First-principles data

Cu2 Mg1 Sn1 Te4 [I-42m] / r²SCAN / conventional cell volume (16 atoms): 479.5 Å³
tavorite-type Fe(SO4)(OH) [C2/c] / r²SCAN+U+rVV10 / cell volume (32 atoms): 344.6 Å³ / volume per atom: 10.77 Å³
Ge1 O4 Zr1 [P-4m2] / MACE-MPA-0 (machine-learned potential) / unit cell volume (Z = 1): 66.26 Å³
Bi2 Te3 [R-3m] / LDA / unit cell volume (hexagonal axes, Z = 3): 497.2 Å³
1T-TaS2 [P-3m1] / rVV10 / unit-cell volume: 59.79 Å³ / number of formula units Z: 1
Cs3PtO4 [I4/mmm] / MACE-MPA-0 (machine-learned potential) / conventional cell volume: 390.8 Å³ / number of formula units Z: 2
TiO2(B) [C2/m] / GFN1-xTB (tight binding) / unit cell volume (24 atoms): 253.8 Å³ / volume per atom: 10.58 Å³
O4 Rh1 Sc1 Zn1 [Imma] / r²SCAN+rVV10 / unit-cell volume (Z = 4): 314.2 Å³
Al8 Rh1 Ru3 [C2/m] / GGA-PBEsol / unit cell volume: 331.5 Å³ / number of atoms in the cell: 24
Cd1 Hg2 S1 Se2 [Cmc21] / Stillinger-Weber (force field) / volume of the conventional unit cell: 647.3 Å³ / number of formula units Z: 4 / volume per atom: 26.97 Å³
bct In / GGA-PBEsol / unit cell volume: 51.07 Å³ / number of atoms in the cell: 2
Cl6 Cs1 Ga1 Sr1 [P312] / r²SCAN / cell volume V (Z = 1): 318.1 Å³ / volume per atom: 35.35 Å³